Compound, Space group, Case, Functional, Remark, Result
Al3CuMg2, "P63/mmc, hexagonal", -, DFT (r2SCAN), -, interband ε2 (0.5 eV) 110; interband ε2 (0.75 eV) 112; interband ε2 (1 eV) 68; interband ε2 (1.25 eV) 52; interband ε2 (1.5 eV) 43; interband ε2 (2 eV) 31
SnBe2GeP4, "I-4, tetragonal", "-1.5% (001) biaxial strain, out-of-plane dimension fixed", PBEsol+D3, -, calculated band gap 0.82 eV
SrScGa, P4/nmm, -, DFT (r2SCAN), -, field gradient Vzz (Sr) -0.49 ×10²¹ V/m²; field gradient's asymmetry (Sr) 0.00; quadrupole coupling size (Sr) 3.64 MHz; highest NQR line (Sr) 0.606 MHz; field gradient Vzz (Sc) 2.88 ×10²¹ V/m²; field gradient's asymmetry (Sc) 0.00
Ga2Zr, "Cmmm, orthorhombic", "(010) facet, terminated by Ga over Zr", DFT (r2SCAN), -, surface energy 1.25 J/m²
TiSc4N5, "I4/mmm, tetragonal", "neutral scandium vacancy (site 2 of 2), 50-atom simulation cell, with respect to the elemental phases", hybrid DFT (HSE06), doubtful: it includes the strain energy of another functional's geometry, formation energy 5.58 eV
Al8Fe4Sc, "I4/mmm, tetragonal", "(110) facet, terminated by 2 Fe over 2 Al and, on the other side, terminated by 2 Al over 2 Al and ScFe2", DFT (r2SCAN), -, mean surface energy 2.05 J/m²; mean tensile surface stress averaged over directions 1.0 N/m
glassy B50N50 (ρ = 2.735 g/cm³), -, -, r2SCAN+rVV10, a learned potential made the glass, harmonic heat capacity (100 K) 0.124 J/(g K); harmonic heat capacity (150 K) 0.283 J/(g K); harmonic heat capacity (200 K) 0.465 J/(g K); harmonic heat capacity (250 K) 0.646 J/(g K); harmonic heat capacity (300 K) 0.816 J/(g K); harmonic heat capacity (400 K) 1.10 J/(g K)
C4H6MnO6, "P212121, orthorhombic", "(010) facet, terminated by H over HO, O, H (out of C2H), a half layer of H, 2 C (out of C2H) and O, from the bulk band edges", r2SCAN+U+rVV10, -, surface electron affinity 2.27 eV
ScLa3Ba3Te8, "R-3m, rhombohedral", -, r2SCAN+rVV10, -, reflectance (450 nm) 29 %; reflectance (550 nm) 21 %; reflectance (633 nm) 17 %; reflectance (650 nm) 16 %
Pt2Rh5Ni5, "C2/m, monoclinic", -, DFT (r2SCAN), -, calculated band gap with spin-orbit coupling 0.00 eV
Sr2ScAuO6, Fm-3m, at 9 GPa, mTASK, -, calculated smallest direct gap 2.542 eV
PbHgS2, "P-4m2, tetragonal", -, DFT (PBEsol), without LO-TO splitting, highest zone-center phonon 251 cm⁻¹
ZnCdTeSe, "Cc, monoclinic", mobile holes (h⁺), HSE06 + spin-orbit coupling, -, Seebeck coefficient at 300 K (doping 1e+18 per cm³) 413 μV/K; Seebeck coefficient at 300 K (doping 1e+19 per cm³) 232 μV/K; Seebeck coefficient at 300 K (doping 1e+20 per cm³) 111 μV/K; Seebeck coefficient at 300 K (doping 1e+21 per cm³) 36 μV/K
orthorhombic YSi(010)/hexagonal CaAgAs(10-10), -, -, r2SCAN+rVV10, -, shortest distance across 2.59 Å; interface dipole -1.19 eV
Au4Pd2Ca, "I4/mmm, tetragonal", -, DFT (r2SCAN), -, lattice constant a 6.927 Å; lattice constant c 5.405 Å
PdAgSb4, P21/c, -, DFT (r2SCAN), -, permittivity at 633 nm (ε1) -5.8; permittivity at 633 nm (ε2) 29